Simulation summary

At the r2SCAN+U level, RbTiP2O7 [P21/c, No. 14] shows a bulk modulus of 55 GPa.
According to DFT-r2SCAN, Y3Ni19B10 [C2/m, No. 12] has a formation energy of -0.43 eV/atom.
At the MACE-MPA-0+D3(BJ) (machine-learned potential) level, NbSeBr2 [C2] (remark: doubtful: it relaxed to a cell whose proportions differ from the given one's by over 8%) shows a shear modulus (Hill average) of 25.54 GPa, a Young's modulus (Hill average) of 61.19 GPa and a Poisson's ratio (Hill average) of 0.198.
At the DFT (LDA) level, the (010) surface of Nb5Al [Cmmm] (13.6 Å film) shows a density of states within about 0.2 eV of the Fermi level of 1.036 states/eV per atom.
At the r2SCAN+U level, Ruddlesden-Popper Sr3Fe2O7 shows a net magnetic moment of 0.67 μB/atom.
At the DFT-r2SCAN level, the (10-13) surface of Hf4GaN2 [P63/mmc] shows a work function of 3.94 eV.
At the DFT-r2SCAN level, MgSiF6 [R-3, No. 148] (at 600 kelvin) shows a frequency below which heat is carried (50%) of 83 cm-1 and a frequency below which heat is carried (90%) of 401 cm-1.
At the DFT-HSE06 level, MAX-phase V2GeC shows a net magnetic moment of 0.04 μB/atom.
According to the RPA on the bulk modulus (on r2SCAN's orbitals), SrZn2O3 [Immm, No. 71] has a bulk modulus by the RPA of 132 GPa.
At the r2SCAN with HSE06 band edges level, a ZrN/c-BN (001) stack (remark: this method failed its lab check) shows an electron barrier of 3.04 eV and a hole barrier of 2.74 eV.
According to DFT-HSE06, F on O's site next to F on O's site in anatase TiO2 [I41/amd] has a net spin moment (charge +2) of 0 μB.
At the DFT-HSE06 level, Na2S [Pnma] shows an electronic permittivity of 3.53, a refractive index of 1.88, a birefringence of 0.007, a reflectance below the gap of 0.093 and an electronic polarisability of 6.92 Å³ per formula unit.
At the DFT-r2SCAN level, K5O [Pmmn, No. 59] shows a theoretical band gap of 0.00 eV.
According to r2SCAN+U+rVV10, TiICl2 [P-1, No. 2] has a formation energy of -1.57 eV/atom.
At the strained cells' stresses (r2SCAN+rVV10) level, α-La2S3 shows a longitudinal modulus, as AMSET was given it of 126 GPa.
According to DFT-r2SCAN, TiMn12 [P-4m2, No. 115] has a shear modulus of 60.9 GPa, a Young's modulus of 140 GPa, a Poisson ratio of 0.15, a density of 6.05 g/cm³, a hydrostatic bulk modulus of 67.4 GPa and a universal anisotropy index of 0.28.